Sb2AsS2 [C2/m, monoclinic]
functional: HSE06+D3
shortest bond length from S to its first coordination sphere: 2.426 Å
first-shell S bond distance (max.): 2.694 Å